| Formula | Symmetry | Functional | Remark | B/G ratio | Longitudinal speed of sound [km/s] | Shear sound velocity [km/s] | Mean sound velocity v$_{m}$ [km/s] | Debye temperature T$_{D}$ [K] | Minimum lattice thermal conductivity [W m⁻¹ K⁻¹] |
|---|---|---|---|---|---|---|---|---|---|
| ScZrGa6 | P4/mmm | r2SCAN | metallic, and in good metals electrons carry most of the heat | 2.57 | 4.59 | 2.32 | 2.60 | 302 | 0.78 |
| Bi$_{2}$PdRh | P$\bar{3}$m1 | r2SCAN | metallic, and in good metals electrons carry most of the heat | 3.31 | 3.60 | 1.67 | 1.88 | 200 | 0.49 |
| Ga$_{6}$Ir$_{2}$Rh | P$\bar{3}$m1 | r2SCAN | metallic, and in good metals electrons carry most of the heat | 5.54 | 4.28 | 1.63 | 1.85 | 215 | 0.64 |
| Zn$_{5}$Au$_{4}$La$_{2}$ | Fmmm | r2SCAN | metallic, and in good metals electrons carry most of the heat | 2.69 | 3.73 | 1.86 | 2.08 | 228 | 0.56 |